First-principles data

[r2SCAN] orthorhombic AuLaPdY (space group Amm2): energy above hull (E_hull) = 23 meV per atom, cohesive energy of the solid = 4.78 eV per atom, DOS at E_F = 0.64 per eV per atom, unenhanced Sommerfeld coefficient γ = 6.04 mJ/(mol K²), mass per unit volume = 8.84 g/cm3, formation energy per atom including spin-orbit coupling = -0.906 eV per atom
[r2SCAN] BaMnGe (space group P4/nmm): energy above hull (E_hull) = 0.0 meV per atom, cohesive energy of the solid = 3.59 eV per atom, DOS at E_F = 0.10 per eV per atom, unenhanced Sommerfeld coefficient γ = 0.72 mJ/(mol K²), mass per unit volume = 5.45 g/cm3
[r2SCAN] tetragonal InNi₄Sn₃Y₂ (space group P4̄m2): energy above hull (E_hull) = 35 meV per atom, cohesive energy of the solid = 4.39 eV per atom, DOS at E_F = 0.60 per eV per atom, unenhanced Sommerfeld coefficient γ = 14.1 mJ/(mol K²), mass per unit volume = 7.69 g/cm3, formation energy per atom including spin-orbit coupling = -0.487 eV per atom
[r2SCAN] tetragonal Ir₃Ti₂Zn (space group P4/mmm): energy above hull (E_hull) = 68 meV per atom, cohesive energy of the solid = 6.15 eV per atom, DOS at E_F = 0.62 per eV per atom, unenhanced Sommerfeld coefficient γ = 8.70 mJ/(mol K²), mass per unit volume = 14.1 g/cm3, formation energy per atom including spin-orbit coupling = -0.770 eV per atom
[r2SCAN] orthorhombic CaGa₂PtZn (space group Imm2): energy above hull (E_hull) = 44 meV per atom, cohesive energy of the solid = 3.65 eV per atom, DOS at E_F = 0.44 per eV per atom, unenhanced Sommerfeld coefficient γ = 5.15 mJ/(mol K²), mass per unit volume = 7.68 g/cm3, formation energy per atom including spin-orbit coupling = -0.648 eV per atom
[r2SCAN] tetragonal Ga₂MnNiRh₄ (space group P4/mmm): energy above hull (E_hull) = 0.0 meV per atom, cohesive energy of the solid = 4.97 eV per atom, DOS at E_F = 0.28 per eV per atom, unenhanced Sommerfeld coefficient γ = 5.28 mJ/(mol K²), mass per unit volume = 10.35 g/cm3
[r²SCAN+rVV10] monoclinic Co₂MnNb₄Se₁₂ (space group C2/m): energy above hull (E_hull) = 28 meV per atom, cohesive energy of the solid = 4.65 eV per atom, DOS at E_F = 0.22 per eV per atom, unenhanced Sommerfeld coefficient γ = 9.7 mJ/(mol K²), mass per unit volume = 6.13 g/cm3
[r2SCAN] hexagonal Ga₄LaPt₆ (space group P6̄m2): energy above hull (E_hull) = 0.0 meV per atom, cohesive energy of the solid = 5.36 eV per atom, DOS at E_F = 0.46 per eV per atom, unenhanced Sommerfeld coefficient γ = 11.9 mJ/(mol K²), mass per unit volume = 14.32 g/cm3, formation energy per atom including spin-orbit coupling = -0.837 eV per atom
[r2SCAN] LiPt2CdGa2 (space group P-3m1): energy above hull (E_hull) = 10 meV per atom, cohesive energy of the solid = 3.91 eV per atom, DOS at E_F = 0.27 per eV per atom, unenhanced Sommerfeld coefficient γ = 3.90 mJ/(mol K²), mass per unit volume = 11.44 g/cm3, formation energy per atom including spin-orbit coupling = -0.599 eV per atom
[r2SCAN] orthorhombic MoPt (space group Pmma): energy above hull (E_hull) = 0.0 meV per atom, cohesive energy of the solid = 6.00 eV per atom, DOS at E_F = 0.69 per eV per atom, unenhanced Sommerfeld coefficient γ = 3.26 mJ/(mol K²), mass per unit volume = 15.98 g/cm3, formation energy per atom including spin-orbit coupling = -0.344 eV per atom [experimental value: MoPt (phase not stated): density = 15.7 g/cm³ (approximate)]
[r²SCAN+rVV10] orthorhombic AsBa₂Sb₂ (space group Immm): energy above hull (E_hull) = 125 meV per atom, cohesive energy of the solid = 3.58 eV per atom, DOS at E_F = 0.40 per eV per atom, unenhanced Sommerfeld coefficient γ = 4.75 mJ/(mol K²), mass per unit volume = 5.86 g/cm3, formation energy per atom including spin-orbit coupling = -0.967 eV per atom
[r2SCAN] tetragonal CaRh₃Ti₂ (space group P4/mmm): energy above hull (E_hull) = 0.0 meV per atom, cohesive energy of the solid = 5.37 eV per atom, DOS at E_F = 0.63 per eV per atom, unenhanced Sommerfeld coefficient γ = 8.88 mJ/(mol K²), mass per unit volume = 7.43 g/cm3
[r2SCAN] BaCo2In9 (space group P6/mmm): energy above hull (E_hull) = 15 meV per atom, cohesive energy of the solid = 2.96 eV per atom, DOS at E_F = 0.18 per eV per atom, unenhanced Sommerfeld coefficient γ = 5.0 mJ/(mol K²), mass per unit volume = 7.59 g/cm3
[r2SCAN] rhombohedral Ba₃Pt₈Sr (space group R3m): energy above hull (E_hull) = 6 meV per atom, cohesive energy of the solid = 5.32 eV per atom, DOS at E_F = 0.53 per eV per atom, unenhanced Sommerfeld coefficient γ = 15.1 mJ/(mol K²), mass per unit volume = 13.63 g/cm3, formation energy per atom including spin-orbit coupling = -0.832 eV per atom
[r2SCAN] tetragonal Au₂Sc₃ (space group P4/mbm): energy above hull (E_hull) = 57 meV per atom, cohesive energy of the solid = 4.50 eV per atom, DOS at E_F = 0.90 per eV per atom, unenhanced Sommerfeld coefficient γ = 10.60 mJ/(mol K²), mass per unit volume = 8.43 g/cm3, formation energy per atom including spin-orbit coupling = -0.757 eV per atom
[r2SCAN] orthorhombic AlMg₅Pd₆ (space group Immm): energy above hull (E_hull) = 0.0 meV per atom, cohesive energy of the solid = 3.82 eV per atom, DOS at E_F = 0.38 per eV per atom, unenhanced Sommerfeld coefficient γ = 10.8 mJ/(mol K²), mass per unit volume = 7.06 g/cm3
[r2SCAN] orthorhombic AuEuSn (space group Imm2): energy above hull (E_hull) = 0.0 meV per atom, cohesive energy of the solid = 3.80 eV per atom, DOS at E_F = 0.50 per eV per atom, unenhanced Sommerfeld coefficient γ = 3.54 mJ/(mol K²), mass per unit volume = 10.24 g/cm3, formation energy per atom including spin-orbit coupling = -0.856 eV per atom
[r2SCAN] triclinic B₂O₆PtYb₂ (space group P1̄): energy above hull (E_hull) = 279 meV per atom, cohesive energy of the solid = 6.14 eV per atom, DOS at E_F = 0.66 per eV per atom, unenhanced Sommerfeld coefficient γ = 16.9 mJ/(mol K²), mass per unit volume = 8.15 g/cm3, formation energy per atom including spin-orbit coupling = -2.594 eV per atom
[r2SCAN] monoclinic Cu₂Pd₄Zr₃ (space group C2/m): energy above hull (E_hull) = 31 meV per atom, cohesive energy of the solid = 5.17 eV per atom, DOS at E_F = 0.40 per eV per atom, unenhanced Sommerfeld coefficient γ = 8.55 mJ/(mol K²), mass per unit volume = 9.20 g/cm3
[r2SCAN] Ti2VPt (space group Ama2): energy above hull (E_hull) = 0.0 meV per atom, cohesive energy of the solid = 5.57 eV per atom, DOS at E_F = 0.81 per eV per atom, unenhanced Sommerfeld coefficient γ = 7.60 mJ/(mol K²), mass per unit volume = 9.35 g/cm3, formation energy per atom including spin-orbit coupling = -0.647 eV per atom
[r2SCAN] orthorhombic Ca₆GeIn₅ (space group Cmmm): energy above hull (E_hull) = 49 meV per atom, cohesive energy of the solid = 2.94 eV per atom, DOS at E_F = 0.40 per eV per atom, unenhanced Sommerfeld coefficient γ = 11.2 mJ/(mol K²), mass per unit volume = 4.48 g/cm3
[r2SCAN] tetragonal LaMoOP (space group P4/nmm): energy above hull (E_hull) = 20 meV per atom, cohesive energy of the solid = 6.00 eV per atom, DOS at E_F = 0.31 per eV per atom, unenhanced Sommerfeld coefficient γ = 2.92 mJ/(mol K²), mass per unit volume = 6.49 g/cm3
[r2SCAN] monoclinic Ge₄Ni₂SnY₄ (space group C2/m): energy above hull (E_hull) = 0.0 meV per atom, cohesive energy of the solid = 4.89 eV per atom, DOS at E_F = 0.41 per eV per atom, unenhanced Sommerfeld coefficient γ = 10.8 mJ/(mol K²), mass per unit volume = 6.68 g/cm3, formation energy per atom including spin-orbit coupling = -0.841 eV per atom
[r2SCAN] tetragonal Ge₂MnRuSr (space group I4̄m2): energy above hull (E_hull) = 33 meV per atom, cohesive energy of the solid = 4.32 eV per atom, DOS at E_F = 0.39 per eV per atom, unenhanced Sommerfeld coefficient γ = 4.65 mJ/(mol K²), mass per unit volume = 6.70 g/cm3
[r2SCAN] Heusler HfPd₂Sn (space group Fm3̄m): energy above hull (E_hull) = 59 meV per atom, cohesive energy of the solid = 5.16 eV per atom, DOS at E_F = 0.38 per eV per atom, unenhanced Sommerfeld coefficient γ = 3.56 mJ/(mol K²), mass per unit volume = 12 g/cm3, formation energy per atom including spin-orbit coupling = -0.700 eV per atom
[r2SCAN] Pb2NiUS5 (space group Cmc21): energy above hull (E_hull) = 46 meV per atom, cohesive energy of the solid = 4.36 eV per atom, DOS at E_F = 0.39 per eV per atom, unenhanced Sommerfeld coefficient γ = 8.28 mJ/(mol K²), mass per unit volume = 6.83 g/cm3, formation energy per atom including spin-orbit coupling = -0.919 eV per atom
[r2SCAN] tetragonal OPRhY (space group P4/nmm): energy above hull (E_hull) = 20 meV per atom, cohesive energy of the solid = 6.19 eV per atom, DOS at E_F = 0.39 per eV per atom, unenhanced Sommerfeld coefficient γ = 3.64 mJ/(mol K²), mass per unit volume = 6.36 g/cm3
[r2SCAN] monoclinic Cu₂F₉InK₃ (space group C2/m): energy above hull (E_hull) = 52 meV per atom, cohesive energy of the solid = 3.90 eV per atom, DOS at E_F = 0.09 per eV per atom, unenhanced Sommerfeld coefficient γ = 3.3 mJ/(mol K²), mass per unit volume = 4.05 g/cm3
[r2SCAN] orthorhombic HfNiP (space group Pnma): energy above hull (E_hull) = 47 meV per atom, cohesive energy of the solid = 5.91 eV per atom, DOS at E_F = 0.44 per eV per atom, unenhanced Sommerfeld coefficient γ = 3.12 mJ/(mol K²), mass per unit volume = 10.84 g/cm3, formation energy per atom including spin-orbit coupling = -1.112 eV per atom
[r2SCAN] tetragonal CaGePtSi₂ (space group I4mm): energy above hull (E_hull) = 56 meV per atom, cohesive energy of the solid = 4.84 eV per atom, DOS at E_F = 0.27 per eV per atom, unenhanced Sommerfeld coefficient γ = 3.15 mJ/(mol K²), mass per unit volume = 6.59 g/cm3, formation energy per atom including spin-orbit coupling = -0.640 eV per atom
[r2SCAN] hexagonal GaIrTh (space group P6̄2m): energy above hull (E_hull) = 0.0 meV per atom, cohesive energy of the solid = 6.29 eV per atom, DOS at E_F = 0.57 per eV per atom, unenhanced Sommerfeld coefficient γ = 4.05 mJ/(mol K²), mass per unit volume = 13.31 g/cm3, formation energy per atom including spin-orbit coupling = -0.989 eV per atom
[r2SCAN] hexagonal HfNiZn (space group P6̄2m): energy above hull (E_hull) = 0.0 meV per atom, cohesive energy of the solid = 4.60 eV per atom, DOS at E_F = 0.63 per eV per atom, unenhanced Sommerfeld coefficient γ = 4.44 mJ/(mol K²), mass per unit volume = 11.15 g/cm3, formation energy per atom including spin-orbit coupling = -0.443 eV per atom